Simulation summary

Formula; Symmetry; System; Method; Longest Si–X distance (X = first-shell neighbor) [angstrom]; Volume change [%]
thortveitite (Sc2Si2O7); C2/m; at 2.5 GPa; HSE06; 1.628; -1.406